According to the study of a defect in DD-RSH-CAM (with r2SCAN's lattice and size correction), interstitial C in 8H-SiC in P63mc has a min(ET − EV, EC − ET) for the deepest defect level in DD-RSH-CAM of 1.19 eV.